DFT results

With PBE, we obtain for Cu3Au-type ScPt₃ a conventional cell volume of 64.15 Å³ and a number of atoms in the cell of 4. With r2SCAN+U, we obtain for MnSnI₄ in C2/m a conventional cell volume (12 atoms) of 480.6 Å³. With LDA, we obtain for Pd2CuAl3 in P-3m1 a conventional cell volume of 80.41 Å³, a number of formula units Z of 1 and a volume per atom of 13.40 Å³. With PBEsol, we obtain for AlNbO₄ in P4̄2₁m a conventional cell volume of 126.5 Å³ and a number of atoms in the cell of 12. With LDA, we obtain for ZrNbN₂ in P4/mmm a conventional cell volume (Z = 1) of 43.85 Å³. With HSE06, we obtain for Pt₈NiAg in P2/m (remark: doubtful) a conventional cell volume (10 atoms) of 151.2 Å³. Calculations on Rb2PoCl6 in I4/m with r2SCAN yield a conventional cell volume of 569.8 Å³ and a number of atoms in the cell of 18. With rev-vdW-DF2, we obtain for Pr₃Nd₂Te₆ in C2/m a conventional cell volume of 747.8 Å³, a number of atoms in the cell of 22 and a volume per atom of 33.99 Å³. Calculations on AgCuAl₂ in P3m1 with SevenNet-0 (machine-learned potential) yield a conventional cell volume of 61.53 Å³, a number of formula units Z of 1 and a volume per atom of 15.38 Å³. Calculations on Cd₆MgHg₅S₆Te₆ in P31m with r2SCAN yield a conventional cell volume (24 atoms) of 725.6 Å³. Calculations on CaMgPF in P4/nmm with rev-vdW-DF2 yield a conventional cell volume (Z = 2) of 142.5 Å³. With r2SCAN, we obtain for Sc₂NiPtCu₂Sn₂ in P4̄m2 a conventional cell volume (8 atoms) of 130.4 Å³. Calculations on TcZn₃In₈Sn₄Sb₁₆ in P4̄m2 with r2SCAN+rVV10 yield a conventional cell volume of 1052 Å³, a number of formula units Z of 1 and a volume per atom of 32.88 Å³. Calculations on RbKSn₂Br₆ in R3 with r2SCAN+rVV10 yield a conventional cell volume (hexagonal axes) of 1096 Å³ and a number of formula units Z of 3. Calculations on SrPdCl₆ in R3̄ with r2SCAN yield a conventional cell volume (hexagonal axes, 24 atoms) of 621.6 Å³ and a volume per atom of 25.90 Å³. With r2SCAN+rVV10, we obtain for KReO₄ in P2₁/c a conventional cell volume of 414.5 Å³ and a number of atoms in the cell of 24. Calculations on MnP-type WP in Pnma with PBE yield a conventional cell volume (Z = 4) of 117.6 Å³. Calculations on CaScSb in I4/mmm with r2SCAN yield a conventional cell volume (Z = 4) of 332.5 Å³. Calculations on Mg₂C in P3̄m1 with r2SCAN yield a conventional cell volume of 87.98 Å³ and a number of formula units Z of 2. With r2SCAN, we obtain for In₂Ga₃Al₂P₇ in R3m a conventional cell volume (hexagonal axes) of 918.1 Å³ and a number of atoms in the cell of 42. With r2SCAN, we obtain for Sr₃Mg₂Zn₇ in C2/m a conventional cell volume (24 atoms) of 520.3 Å³. Calculations on NbTi₄Mo in P3m1 with r2SCAN yield a conventional cell volume (Z = 1) of 100.3 Å³. Calculations on Ga₂Al₃PAs₄ in R3m with PET-OMat-S (machine-learned potential) yield a conventional cell volume (hexagonal axes) of 691.9 Å³ and a number of formula units Z of 3. With r2SCAN, we obtain for Sr11Cu2S7 in R3m a conventional cell volume (hexagonal axes) of 1870 Å³ and a number of atoms in the cell of 60.